{"formula": "hexagonal La₅Pb₃Zn", "sg": "P6₃/mcm", "case": "+1.6% biaxial strain in the (0001) plane, other dimensions held", "xc": "HSE06 hybrid DFT", "density of states N(E) averaged over approximately EF ± 0.4 eV [states/eV per atom]": 0.841}
{"formula": "tetragonal Nb₄O₅", "sg": "P4₂/nmc", "xc": "r²SCAN and PBEsol+U", "ν of the strongest IR band [cm-1]": 575, "integrated intensity of the strongest infrared absorption band [km/mol]": 5516, "infrared intensity sum [km/mol]": 11014, "highest polar longitudinal optical phonon frequency [cm-1]": 697}
{"formula": "Li4Pt3Si", "sg": "R32", "case": "holes", "xc": "r²SCAN + SOC", "remark": "The undoped crystal's own electrons and holes change the coefficient by 10 μV/K or more up to 10²¹ per cm³ at 300 K, up to 10²¹ at 600 K and up to 10²¹ at 900 K, and the second set's often at heavier doping and lower temperature too. Those values hang on the overlap, and on giving electrons and holes the same relaxation time. HSE06 gives these bands no gap", "(PF/τ)_max (300 K) [×10¹⁰ W/(m K² s)]": 0.12, "(PF/τ)_max (600 K) [×10¹⁰ W/(m K² s)]": 0.32, "(PF/τ)_max (900 K) [×10¹⁰ W/(m K² s)]": 0.16}
{"formula": "Fm-3m Cu(100) on I4/m Ta4N5(001)", "xc": "r²SCAN+rVV10", "W_sep [J m-2]": 2.11, "shortest distance across the interface [Å]": 2.02, "work function difference (Cu minus Ta₄N₅) [eV]": 1.94}
{"formula": "orthorhombic ClI₂Sb", "sg": "Pnma", "xc": "r²SCAN+rVV10", "bulk modulus K [GPa]": 10}
{"formula": "monoclinic Li₂NbO₃", "sg": "C2/m", "xc": "r²SCAN + SOC", "remark": "The undoped crystal's own electrons and holes change the coefficient by 10 μV/K or more up to 10¹⁸ per cm³ at 600 K and up to 10¹⁹ at 900 K, and the second set's often at heavier doping and lower temperature too. Those values hang on the gap, and on giving electrons and holes the same relaxation time. r2SCAN usually makes a gap too narrow. HSE06 gives these bands a gap of 1.64 eV", "σ/τ in the direction of maximum conductivity at zero doping and T = 600 K [×10¹⁸ per Ω m s]": 0.0067, "σ/τ in the direction of maximum conductivity at zero doping and T = 900 K [×10¹⁸ per Ω m s]": 0.14, "σ2/τ (undoped, 600 K) [×10¹⁸ per Ω m s]": 0.0049, "σ2/τ (undoped, 900 K) [×10¹⁸ per Ω m s]": 0.097, "relaxation-time-normalized conductivity at 600 K (undoped, third-highest principal value) [×10¹⁸ per Ω m s]": 0.0044, "relaxation-time-normalized conductivity at 900 K (undoped, third-highest principal value) [×10¹⁸ per Ω m s]": 0.093}
{"formula": "orthorhombic Ag₂BaNb₂O₇", "sg": "Imm2", "xc": "r2SCAN meta-GGA", "me* along b [m₀]": 0.50, "effective mass of electrons along the crystallographic a axis [m₀]": 0.86, "effective electron mass in the c direction [m₀]": 1.4}
{"formula": "trigonal Ir₄La₉Ru₂", "sg": "P-3c1", "xc": "r2SCAN meta-GGA", "average QTAIM charge of La [e]": 1.20, "average QTAIM charge of Ru [e]": -1.70, "average QTAIM charge of Ir [e]": -1.86}
{"formula": "triclinic GaSe₂Te", "sg": "P1", "xc": "r²SCAN+rVV10", "bulk modulus K [GPa]": 22}
{"formula": "orthorhombic Ag₂GeMnS₄", "sg": "Pna2₁", "xc": "HSE06 hybrid DFT", "computed band gap [eV]": 2.33}
{"formula": "rhombohedral CSnV₂", "sg": "R-3m", "xc": "r2SCAN meta-GGA", "magnetic moment per atom [μ_B/atom]": 0.00}
{"formula": "orthorhombic CN₄Si₂", "sg": "Aea2", "case": "+2.4% uniaxial strain along [100], other dimensions held", "xc": "r2SCAN meta-GGA", "energy difference ΔE with respect to the unstrained lattice [meV atom⁻¹]": 4.359, "uniaxial stress σ (positive in tension) [GPa]": 4.529}